We ran PBEsol on tetragonal B2Al3N4P in I-4m2 and found that its cell volume is 195.6 Å³, its number of atoms in the cell is 20 and its volume per atom is 9.780 Å³. When CrSi2 in P6422 is calculated with PBE, the cell volume is 107.7 Å³ and the number of atoms in the cell is 9. When rhombohedral Y2BiSe in R-3m is calculated with r2SCAN+rVV10, the cell volume V (hexagonal axes) is 327.0 Å³ and the number of atoms in the cell is 12. We ran rev-vdW-DF2 on orthorhombic BaAu2AlGe in F222 and found that its unit cell volume is 469.4 Å³ and its number of atoms in the cell is 20. When RbS2 in I-42d is calculated with r2SCAN+rVV10, the volume of the conventional unit cell is 1493 Å³, the number of formula units Z is 16 and the volume per atom is 31.10 Å³. When trigonal Nb3CO2 in P-3m1 is calculated with MACE-MPA-0 (machine-learned potential), the conventional cell volume (Z = 2) is 142.7 Å³. We ran rev-vdW-DF2 on rhombohedral GeBiSbTe4 in R3m and found that its unit cell volume (hexagonal axes, 21 atoms) is 650.4 Å³. When tetragonal Ti4TaCo3 in P4/mmm is calculated with r²SCAN, the unit cell volume is 112.1 Å³, the number of formula units Z is 1 and the volume per atom is 14.01 Å³.